First-principles data

Co2PtNiAlSi in I212121 was studied in r2SCAN, where its longest distance from Al to its first shell of neighbours equals 2.443 Å.